Simulation summary

r2SCAN gives BaSr2Au9 (R-3m) an absorption of a small sphere in water (400 to 700 nm) of 32 μm²/μm³ and an absorption of a small sphere in water (700 to 1350 nm) of 4.4 μm²/μm³.
r2SCAN with HSE06 band edges predicts that substitutional N on the O site (N(O)) in Ba2Si3O8 (P21) (2a site at x = 0.5, y = 0.36, z = 0.71, growth conditions giving the lowest defect formation energy) has a formation energy with Fermi level at valence band top (charge +1) of 2.56 eV, a formation energy with Fermi level at valence band top (charge 0) of 2.62 eV and a formation energy with Fermi level at valence band top (charge -1) of 4.79 eV.
r2SCAN gives CuAg4Ga2 (Cmmm) a states at the Fermi level of 0.29 per eV per atom.
r2SCAN gives CrNi6Ga (P4/mmm) a mean Bader basin volume (Cr) of 9.6 Å³, a mean Bader basin volume (Ni) of 11.2 Å³ and a mean Bader basin volume (Ga) of 11.0 Å³.
r2SCAN+D4 predicts that 1T-TiTe2 (P-3m1) has a density of 6.06 g/cm³, an energy above competing phases of -35 meV/atom and a states at Fermi level of 0.41 per eV per atom. In experiments on it, the density is 6.26 g/cm³ (CdI2 type, X-ray diffraction).
r2SCAN+rVV10 gives C13H11BrN2O (P-1) an electron density of states mass of 9.0 m_e, an effective density of conduction states at 300 K of 6.8e+20 per cm³, a distance to the next conduction band of 0.02 eV, a hole mass of 5.4 m_e, a hole density of states mass of 4.3 m_e and an effective density of valence states at 300 K of 2.2e+20 per cm³.
r2SCAN+rVV10 gives the (211) surface of (O2)NbF6 (Immm) (remark: perhaps lowered by a distortion) a surface energy of 0.1 J/m2.
r2SCAN gives Fe2Pd2Pt (Immm) a sizes of spin moments (with spin-orbit coupling, Fe) of 3.37 μB, a sizes of spin moments (with spin-orbit coupling, Pd) of 0.33 μB, a sizes of spin moments (with spin-orbit coupling, Pt) of 0.42 μB and a net spin moment (with spin-orbit coupling) of 7.54 μB per formula unit.
r2SCAN predicts that a random mixed crystal of In0.938Mn0.062N (P63mc) has a mixing energy of 27.2 meV/atom, an interaction parameter of 0.927 eV per shared site, a net spin moment of 0.00 μB/atom, a density of 6.77 g/cm³ and a volume above Vegard's law of 0.4 %.
r2SCAN+rVV10 predicts that Y3NTe3 (Pnma) has an electrons per atom (filled shells, Y 4d) of 1.7, a band centre from the valence band top (filled shells, Y 4d) of -2.66 eV, an electrons per atom (filled shells, N 2p) of 4.1, a band centre from the valence band top (filled shells, N 2p) of -2.33 eV, an electrons per atom (filled shells, Te 5s) of 1.7 and a band centre from the valence band top (filled shells, Te 5s) of -10.69 eV.
r2SCAN+rVV10 shifted to the HSE06 gap predicts that C12H19BO3 (P-1) has an onset of direct absorption at 1 per μm of 4.88 eV, a calculated onset above band gap of 0.09 eV, an onset of direct absorption at 10 per μm of 4.92 eV, a direct absorption at 589 nm of 0.00 per μm and an efficiency of an ideal solar cell 0.5 μm thick by direct absorption of 0.0 %.
r2SCAN+rVV10 gives CaBi2Te4 (R-3m) a shear modulus of 19 GPa and a Young's modulus of 47 GPa.
r2SCAN+rVV10 with HSE06 band edges predicts that substitutional Ge on the As site (Ge(As)) in Rb2Mg5As4 (Cmcm) (8f site, fractional coordinates 0, 0.27, 0.1) has a transition level above valence band (+1/0) of 0.31 eV, a transition level below conduction band (+1/0) of 1.79 eV, a transition level above valence band (0/-1) of 0.84 eV and a transition level below conduction band (0/-1) of 1.27 eV.
r2SCAN gives Pd8Au2As (P4/mmm) a formation energy of -0.2 eV/atom.
r2SCAN+rVV10 gives Cmcm V2B3(010) on Fm-3m ZrO2(111) (remark: this method failed a lab check: work of separation) a work of separation of 2.56 J/m².
r2SCAN predicts that Tl3LaO6 (P21/m) has an electrons per atom (filled shells, Tl 6s) of 0.8, a band centre from the valence band top (filled shells, Tl 6s) of -5.13 eV, an electrons per atom (filled shells, Tl 6p) of 0.7, a band centre from the valence band top (filled shells, Tl 6p) of -2.66 eV, an electrons per atom (filled shells, La 5d) of 1.2 and a band centre from the valence band top (filled shells, La 5d) of -2.11 eV.
r2SCAN+rVV10 gives Rb2Li2TiS4 (P42/mcm) a mean Bader charge (Rb) of 0.83 e, a mean Bader charge (Li) of 0.88 e, a mean Bader charge (Ti) of 1.75 e and a mean Bader charge (S) of -1.29 e.
r2SCAN+rVV10 gives KNb2PS10 (Pca21) an electron mass (along b) of 3.9 m_e, an electron mass (along c) of 4.1 m_e and an electron mass (along a) of 9.9 m_e.
r2SCAN gives Sc2PdZn5 (Cmcm) a unscreened plasma energy of free electrons of 4.21 eV, a least unscreened plasma energy over polarisations of 3.30 eV, a lowest plasmon of 12.66 eV, a plasmonic quality −ε1/ε2 at 633 nm of 0.55, a sunlight absorbed by an opaque piece of 34 % and a daylight through a 10 nm film of 30 %.
r2SCAN gives Mg3TiPt2 (Fd-3m) a quadrupole coupling size (Ti) of 28.2 MHz and a highest NQR line (Ti) of 6.05 MHz.
r2SCAN predicts that HfSnO4 (P2/c) (temperature: 300) has a lattice thermal conductivity in its best direction at 300 K by the Boltzmann equation in r2SCAN of 18.71 W/(m K), a mean lattice thermal conductivity with one isotope of each element at 300 K by the Boltzmann equation in r2SCAN of 16.06 W/(m K), a share of the heat-carrying phonons' scattering that is by four-phonon collisions at 300 K by the Boltzmann equation in r2SCAN of 2.8 %, a free path beyond which half of the heat is carried at 300 K by the Boltzmann equation in r2SCAN of 76.9 nm, a lattice thermal conductivity along a at 300 K by the Boltzmann equation in r2SCAN of 16.68 W/(m K) and a lattice thermal conductivity along b at 300 K by the Boltzmann equation in r2SCAN of 12.52 W/(m K).
r2SCAN gives Ta2Mo9 (C2/m) a formation energy of -0.1 eV/atom.
r2SCAN predicts that melt-quenched amorphous CoScB (atomic ratio Co:Sc:B = 81:12:7) (remark: a learned potential made the glass) has a density of 7.59 g/cm³.
HSE06+SOC gives n-type carriers in BaAgSeF (P4/nmm) a Seebeck coefficient at 600 K (doping 1e+18 per cm³) of -442 μV/K, a Seebeck coefficient at 600 K (doping 1e+19 per cm³) of -249 μV/K and a Seebeck coefficient at 600 K (doping 1e+20 per cm³) of -92 μV/K.